Within r2SCAN+rVV10, amorphous Ge29Te71 (remark: a learned potential made the glass) is found to have a volumetric mass density of 5.396 g/cm³, a Young's modulus of elasticity of 20.706 GPa, a ⟨CN⟩ of 2.627, a bond length (mean) of 2.674 Å and a formation energy per atom (E$_{form}$) of 0.065 eV per atom.
Within r2SCAN+rVV10 shifted to the HSE06 gap, HgNa$_2$GeBr$_6$ (R3, no. 146) is found to have a refractive index perpendicular to the c axis at 589 nm of 2.13 and an index of refraction for c-polarized light (589 nm) of 1.94.
Within HSE06, CdZn5STe3Se2 (Pm) is found to have an average of the 4 shortest interatomic distances from the Cd site of 2.697 Å.
Ag3Ni2RhO6 (C2/m) was studied in r2SCAN+U, where its worst-axis ρ$_{0λ}$ equals 44.8 ×10⁻¹⁶ Ω m² and its transport spin polarisation equals 100 %.
Within r2SCAN, Ba4VN4 (P-1) is found to have a valence-band separation E$_{v1}$ − E$_{v2}$ of 1.32 eV.
Within r2SCAN with HSE06 band edges, a Ta-on-Al antisite in aluminum tantalate (Pbcn, no. 60) (Δμ at the growth limit of lowest defect ΔH$_f$) (remark: further charges may be stable) is found to have a formation energy E$_f$ of the defect with charge +2 for a Fermi level at the top of the valence band of -6.81 eV, a formation energy E$_f$ of the defect with charge +1 for a Fermi level at the top of the valence band of -2.82 eV, a formation energy E$_f$ of the defect with charge -1 for a Fermi level at the top of the valence band of 6.20 eV and a formation energy E$_f$ of the defect with charge -2 for a Fermi level at the top of the valence band of 10.78 eV.
CuFeS2 (I-42d) was studied in r2SCAN and HSE06, where its longitudinal e$_{max}$ equals 0.01 C/m2, its maximum longitudinal piezoelectric strain coefficient equals 0.2 pC/N, its largest shear piezoelectric strain coefficient equals 2.5 pC/N, its hydrostatic piezoelectric strain coefficient (magnitude) equals 0.0 pC/N, its maximum longitudinal piezoelectric voltage coefficient equals 1.3 mV m/N and its max. coupling kt² equals 0.0 %.
Within r2SCAN+U+rVV10, Tl2SrMnCl6 (R-3) is found to have a splitting between the top valence band and the next same-spin band of 0.00 eV.